Computed values

crystal & method & remark & unrelaxed work of adhesion [J m⁻²] & vertical separation d$_z$ at the interface [Å] & WF of the contact [eV] & vacuum level change (sheet-covered minus bare surface) [eV] \\
\hline
monolayer ZrNCl on NiSi2(111) & r²SCAN+rVV10 & - & 0.264 & 3.31 & 4.57 & 0.221 \\
monolayer MoSi$_2$N$_4$/Pd(110) & r²SCAN+rVV10 & - & 0.748 & 2.352 & 4.912 & -0.971 \\
monolayer PtTe2 on Mg(0001) & r²SCAN+rVV10 & - & 0.671 & 2.61 & 3.81 & 0.797 \\
monolayer InSe on Ru(10-10) & r²SCAN+rVV10 & the sheet didn't stay whole & 3.869 & 1.838 & 4.856 & 0.350 \\